When Mg3NiPd2 [P4/mmm, No. 123] is calculated with DFT (r2SCAN), the absolute value of the nuclear quadrupole coupling constant of palladium is 24.9 MHz and the highest Pd NQR frequency is 7.46 MHz.

When Ti2CoRh [P4/mmm, No. 123] is calculated with DFT (r2SCAN), the 3d-projected local density of states at the Fermi level per eV per titanium atom is 0.95, the 3d-projected local density of states at the Fermi level per eV per cobalt atom is 0.23 and the 4d-projected local density of states at the Fermi level per eV per rhodium atom is 0.48.